Calculated properties

Yb2O2S [P-3m1]; DFT-r2SCAN; S quadrupolar coupling constant CQ (absolute value): 7.21 MHz; highest nuclear quadrupole resonance frequency of sulfur: 3.61 MHz
orthorhombic Ca2MgNi2 [Immm]; DFT-r2SCAN; Mg quadrupolar coupling constant CQ (absolute value): 9.48 MHz; highest nuclear quadrupole resonance frequency of magnesium: 2.70 MHz; electric field gradient (EFG) Vzz at nickel nuclei: 1.08 ×10²¹ V/m²; η of the EFG at Ni: 0.56; Ni quadrupolar coupling constant CQ (absolute value): 4.23 MHz; highest nuclear quadrupole resonance frequency of nickel: 2.22 MHz
monoclinic Sr3Rh2Ga4 [C2/m]; DFT-r2SCAN; density of states at the Fermi level: 0.56 per eV per atom
trigonal NiGa2Se4 [P-3m1], at T = 600 K; r²SCAN+rVV10; 50% thermal conductivity accumulation frequency: 58 cm⁻¹; 90% thermal conductivity accumulation frequency: 104 cm⁻¹
Co3Zn [P4/mmm], (110) surface, 7.1 Å film; DFT-PBEsol; total magnetic moment per atom: 1.2 μB/atom
orthorhombic LaPtAl [Pbcm]; DFT-r2SCAN; R(450 nm): 53 %; R(550 nm): 53 %; R(633 nm): 55 %; R(650 nm): 55 %
orthorhombic MgSe2 [Pnnm]; PET-OMAD-S (machine-learned potential); softest optical mode frequency at q = 0 (negative if unstable): 33.62 cm⁻¹; directionally averaged lattice thermal conductivity κL at 300 K: 3.919 W m⁻¹ K⁻¹; mean phonon thermal conductivity κph at 300 K, excluding phonon-isotope scattering: 4.020 W m⁻¹ K⁻¹
cubic Sr2FeZrO6 [Fm-3m]; r²SCAN+U; V/N: 13 Å^3/atom
V4ZnGa3 [Pmna]; DFT-r2SCAN; V/N: 14 Å^3/atom
cubic BaSrZrNbO6 [F-43m]; DFT-r2SCAN; ⟨q_Bader⟩(Ba): 1.56 e; ⟨q_Bader⟩(Sr): 1.64 e; ⟨q_Bader⟩(Zr): 2.51 e; ⟨q_Bader⟩(Nb): 2.61 e; ⟨q_Bader⟩(O): -1.39 e
orthorhombic silver metasilicate [Cmc2_1]; DFT-HSE06; calculated smallest valence-to-conduction band separation at the same k-point: 1.98 eV; calculated band gap with SOC: 1.65 eV
ZrS [P4/nmm], at 600 K; DFT-r2SCAN; median heat-carrier speed in the least thermally conductive direction: 1.5 km/s; median phonon scattering time for heat-carrying modes in the direction of poorest heat conduction: 0.94 ps